First-principles data

With DFT (r2SCAN), we obtain for Zr12AlSn3 (space group P4/mmm) a unit-cell volume of 351.5 Å³, a number of atoms in the cell of 16 and a volume per atom of 21.97 Å³.

Calculations on monoclinic CdS₂SeZn₂ (space group Cc) with PET-MAD-S 1.6 (machine-learned potential) yield a unit-cell volume (24 atoms) of 537.0 Å³ and a volume per atom of 22.38 Å³.

Calculations on triclinic Br₂NbS₂ (space group P1̄) with r2SCAN+D3(BJ) yield a unit-cell volume of 243.3 Å³, a number of formula units Z of 2 and a volume per atom of 24.33 Å³.

With DFT (PBEsol), we obtain for cubic Ba₃OSi (space group Pm3̄m) a unit-cell volume (5 atoms) of 151.9 Å³.

Calculations on orthorhombic Co₂MnPd₄Pt (space group Fmm2) with MACE-MPA-0 (machine-learned potential) yield a unit-cell volume (32 atoms) of 464.9 Å³.

Calculations on tetragonal Ba₂HPd (space group I4₁/amd) with DFT (r2SCAN) yield a unit-cell volume of 484.2 Å³ and a number of formula units Z of 4.

Calculations on monoclinic CoNi₄Pt (space group P2/m) with DFT (PBEsol) (remark: doubtful: it relaxed to a cell whose proportions differ from the given one's by over 8%) yield a unit-cell volume of 67.68 Å³ and a number of atoms in the cell of 6.

Calculations on tetragonal Ag₃InY₄ (space group P4/mmm) with DFT (r2SCAN) yield a unit-cell volume of 196.3 Å³, a number of atoms in the cell of 8 and a volume per atom of 24.54 Å³.

With DFT (PBE), we obtain for tetragonal CoCu₃ (space group P4/mmm) a unit-cell volume (4 atoms) of 47.04 Å³.

Calculations on rhombohedral Hf₂O₁₀Zr₃ (space group R3̄m) with SevenNet-0 (machine-learned potential) yield a unit-cell volume (hexagonal axes) of 503.1 Å³ and a number of formula units Z of 3.

Calculations on ScZr2Zn3 (space group P4/mmm) with DFT (PBEsol) yield a unit-cell volume (Z = 1) of 107.0 Å³.

Calculations on tetragonal CO₂Sn₂ (space group I4̄m2) with DFT (PBE) yield a unit-cell volume (Z = 2) of 150.9 Å³.

With DFT (r2SCAN), we obtain for PdVTe (space group I-4m2) a unit-cell volume of 127.1 Å³ and a number of atoms in the cell of 6.

With DFT (r2SCAN), we obtain for tetragonal FKNi₂Si₂ (space group I4/mmm) a unit-cell volume (Z = 2) of 195.6 Å³.

With DFT (PBEsol), we obtain for ScZnSi (space group P-6m2) a unit-cell volume of 47.82 Å³ and a number of formula units Z of 1.

Calculations on monoclinic SSe₇Si₄ (space group C2) with DFT-LDA yield a unit-cell volume of 574.4 Å³, a number of formula units Z of 2 and a volume per atom of 23.93 Å³.

With DFT (r2SCAN), we obtain for cubic Ge₆Lu₄Ru₇ (space group Im3̄m) a unit-cell volume (Z = 2) of 559.3 Å³ and a volume per atom of 16.45 Å³.

With DFT (PBEsol), we obtain for CoFe8Pt3 (space group P2/m) a unit-cell volume (Z = 1) of 147.7 Å³ and a volume per atom of 12.31 Å³.

With r2SCAN+rVV10, we obtain for Cs2InGaTe4 (space group C2/c) a unit-cell volume of 2625 Å³ and a number of atoms in the cell of 64.

Calculations on hexagonal CsO₂Y (space group P6₃/mmc) with DFT (r2SCAN) yield a unit-cell volume of 147.7 Å³, a number of formula units Z of 2 and a volume per atom of 18.46 Å³.

Calculations on trigonal AlGaS₃ (space group P3̄m1) with r2SCAN+D4 yield a unit-cell volume of 199.7 Å³ and a number of formula units Z of 2.

Calculations on tetragonal AuYZr₂ (space group P4mm) with hybrid DFT (HSE06) yield a unit-cell volume of 95.36 Å³, a number of atoms in the cell of 4 and a volume per atom of 23.84 Å³.

With DFT (PBEsol), we obtain for tetragonal Cu₂GeSiSr₂ (space group P4mm) a unit-cell volume of 128.5 Å³ and a number of formula units Z of 1.

With DFT (r2SCAN), we obtain for cubic SnTe a unit-cell volume (8 atoms) of 258.4 Å³.